Simulation summary

Bi2FeO5 (space group P1, no. 1) / r²SCAN+U+rVV10 (remark: the magnetic order is undecided) / magnetic moment 0.0 μB per atom
YIn2 (space group I41/amd, no. 141) / DFT (r2SCAN) / volume-normalized absorption cross section of a small nanosphere in water (400–700 nm) 15 μm²/μm³ / volume-normalized absorption cross section of a small nanosphere in water (700–1350 nm) 4.4 μm²/μm³
MgO (space group R-3m) / DFT (r2SCAN) / root-mean-square displacement of Mg along one axis at 298 K 0.064 Å / root-mean-square displacement of O along one axis at 298 K 0.065 Å
Mn2CoPd (space group P4/mmm, no. 123) / DFT (r2SCAN) / modulus of rigidity 82.9 GPa / Young's modulus E 211 GPa / Poisson's ratio 0.28 / density 8.54 g/cm^3 / bulk modulus of elasticity 157 GPa / A^U 0.53